Simulation summary

At the DFT-PBEsol level, Hg3SSe2 (#156) (under uniaxial strain of -2.4% in the [11-20] direction, other dimensions fixed) shows a lowest zone-centre optic mode frequency (negative when imaginary) of 15.18 cm⁻¹.
At the MS0 level, Zn2Ge (#225) shows an electronic density of states near the Fermi level (within about 0.2 eV) of 0.205 states/eV per atom and an average electron speed at the Fermi level of 10.90 10⁵ m/s.
At the r2SCAN+U+rVV10 level, Rb3VBr6 (#14) shows an energy above hull (E_hull) of 29 meV/atom and a crystal density of 3.73 g/cc.
At the r2SCAN+rVV10 level, Bi9Sb (#8) shows an electronic density of states N(EF) with SO coupling of 0.03 per eV per atom.